Computed values

When Ni2AgGa2 intermetallic in P4/mbm, no. 127 is calculated with r²SCAN, the Ni–Ga nearest-neighbor distance is 2.45 Å and the Ag–Ga nearest-neighbor distance is 2.67 Å.
When BaGa4O7 in C2/c is calculated with HSE06 (remark: doubtful: it includes the strain energy of another functional's geometry), the formation energy is -2.18 eV atom⁻¹.
When Ba2FeInO5 (barium iron indium oxide) in Cmc21, no. 36 is calculated with r2SCAN+U, the E_hull is 89 meV per atom and the density ρ is 6.08 g/cm^3.
When ordered Zn0.2Cd0.8S0.2Se0.8 in Imm2, no. 44 (sheared by +1.5% between the [100] and [010] axes) is calculated with r²SCAN, the frequency of the lowest Γ-point optical mode (negative values denote imaginary frequencies) is 34.32 cm⁻¹.
When Sc5CoAl4 intermetallic in P4/mmm, no. 123 is calculated with r²SCAN, the resistivity × MFP, worst axis is 38.5 ×10⁻¹⁶ Ω m² and the transport spin polarization P_t is 24 %.
We ran HSE06 on Ba3NbV2O9 (barium niobium vanadium oxide) in Cm, no. 8 and found that its computed smallest direct band-gap energy E_g,dir is 2.33 eV.
When AgHgPuO5 (silver mercury plutonium oxide) in C2/c, no. 15 is calculated with r²SCAN, the per-atom electron population of the occupied Pu(5f) states is 4.8, the VBM-referenced center of mass of the occupied Pu 5f partial DOS is -2.29 eV, the per-atom electron population of the occupied O(2p) states is 4.6 and the VBM-referenced center of mass of the occupied O 2p partial DOS is -3.00 eV.
We ran PET-OMAD-S (machine-learned potential) on PbCdSn2Se4 (lead cadmium tin selenide) in P2/m, no. 10 (-0.8% (001) biaxial strain) and found that its total energy per atom referenced to zero strain is 0.516 meV per atom and its average of the two in-plane principal stresses (tension taken as positive) is -0.401 GPa.